DFT results

[r²SCAN] Sc4Ir7Ga6 (space group Im-3m): elastic stiffness C11 = 284 GPa, elastic stiffness C12 = 128 GPa, elastic stiffness C44 = 77.0 GPa
[r²SCAN] Cu2Ga2SeS3 (space group C2): elastic stiffness C11 = 131 GPa, elastic stiffness C12 = 66.3 GPa, elastic stiffness C13 = 48.0 GPa, elastic stiffness C22 = 112 GPa, elastic stiffness C23 = 65.3 GPa, elastic stiffness C33 = 132 GPa
[r2SCAN+rVV10] C12H12Br4CuN2 (space group P-1): elastic stiffness C24 = 2.1 GPa, elastic stiffness C25 = -0.8 GPa, elastic stiffness C26 = 0.5 GPa, elastic stiffness C34 = -5.6 GPa, elastic stiffness C35 = 2.4 GPa, elastic stiffness C36 = -3.0 GPa
[r2SCAN+U and HSE06] Bi12FeO20 (space group I222): elastic stiffness C44 = 18.0 GPa, elastic stiffness C55 = 20.7 GPa, elastic stiffness C66 = 27.1 GPa
[r2SCAN+U] SrCaV(PO4)2 (space group P-1): elastic stiffness C44 = 51.5 GPa, elastic stiffness C55 = 42.6 GPa, elastic stiffness C66 = 34.4 GPa, elastic stiffness C14 = 17.1 GPa, elastic stiffness C15 = 13.0 GPa, elastic stiffness C16 = 6.7 GPa
[r2SCAN+U] CoVO4 (space group C2/m): elastic stiffness C46 = -4.4 GPa
[r²SCAN] YAg2F6 (space group C2/m) (remark: elastically unstable): elastic stiffness C46 = 10.8 GPa
[r²SCAN] MgZr6N (space group P-1): elastic stiffness C44 = 43.7 GPa, elastic stiffness C55 = 28.9 GPa, elastic stiffness C66 = 37.2 GPa, elastic stiffness C14 = 4.0 GPa, elastic stiffness C15 = -4.3 GPa, elastic stiffness C16 = 4.8 GPa
[r²SCAN] Pt2CuAl (space group P4/mmm): elastic stiffness C11 = 327 GPa, elastic stiffness C12 = 155 GPa, elastic stiffness C13 = 181 GPa, elastic stiffness C33 = 276 GPa, elastic stiffness C44 = 110 GPa, elastic stiffness C66 = 125 GPa
[r2SCAN+rVV10] C3H4KN7O (space group P21): elastic stiffness C44 = 16.6 GPa, elastic stiffness C55 = 17.1 GPa, elastic stiffness C66 = 8.1 GPa, elastic stiffness C15 = 2.3 GPa, elastic stiffness C25 = 3.4 GPa, elastic stiffness C35 = 27.9 GPa
[r²SCAN] BaMg2PtZn (space group I4mm): elastic stiffness C11 = 66.3 GPa, elastic stiffness C12 = 30.6 GPa, elastic stiffness C13 = 37.5 GPa, elastic stiffness C33 = 71.0 GPa, elastic stiffness C44 = 21.2 GPa, elastic stiffness C66 = 20.7 GPa
[r2SCAN+U] Na2MnP5O15 (space group P21/m): elastic stiffness C44 = 17.4 GPa, elastic stiffness C55 = 23.8 GPa, elastic stiffness C66 = 33.0 GPa, elastic stiffness C15 = -14.5 GPa, elastic stiffness C25 = -5.4 GPa, elastic stiffness C35 = -3.6 GPa
[r²SCAN] YbRu (space group Pm-3m): elastic stiffness C11 = 200 GPa, elastic stiffness C12 = 76.8 GPa, elastic stiffness C44 = 40.9 GPa
[r²SCAN] Y2In3Si2 (space group C2/m): elastic stiffness C44 = 59.3 GPa, elastic stiffness C55 = 44.8 GPa, elastic stiffness C66 = 40.6 GPa, elastic stiffness C15 = 2.4 GPa, elastic stiffness C25 = -3.4 GPa, elastic stiffness C35 = 11.5 GPa
[r²SCAN] CaIn2F6 (space group C2/c): elastic stiffness C11 = 102 GPa, elastic stiffness C12 = 51.7 GPa, elastic stiffness C13 = 52.7 GPa, elastic stiffness C22 = 90.0 GPa, elastic stiffness C23 = 46.2 GPa, elastic stiffness C33 = 155 GPa
[r²SCAN] Sc3Ir2Au (space group P4/mmm): elastic stiffness C11 = 250 GPa, elastic stiffness C12 = 95.2 GPa, elastic stiffness C13 = 117 GPa, elastic stiffness C33 = 205 GPa, elastic stiffness C44 = 69.4 GPa, elastic stiffness C66 = 59.2 GPa